Computed values

With HSE06 + SOC, we obtain for conduction-band electrons in NH<sub>4</sub>VO<sub>2</sub>(SO<sub>4</sub>)·3H<sub>2</sub>O (space group No. 4) (remark: The electrons are so heavy that they may hop rather than move in bands, which the calculation assumes) a thermopower S with 1e+18 carriers/cm³ at 900 K of -800 μV K⁻¹, a thermopower S with 1e+19 carriers/cm³ at 900 K of -602 μV K⁻¹, a thermopower S with 1e+20 carriers/cm³ at 900 K of -403 μV K⁻¹ and a thermopower S with 1e+21 carriers/cm³ at 900 K of -199 μV K⁻¹.

With r2SCAN + SOC, we obtain for conduction-band electrons in K<sub>4</sub>I<sub>2</sub>O<sub>9</sub> (space group No. 194) a thermopower S with 1e+18 carriers/cm³ at 900 K of -590 μV K⁻¹, a thermopower S with 1e+19 carriers/cm³ at 900 K of -392 μV K⁻¹, a thermopower S with 1e+20 carriers/cm³ at 900 K of -202 μV K⁻¹ and a thermopower S with 1e+21 carriers/cm³ at 900 K of -55 μV K⁻¹.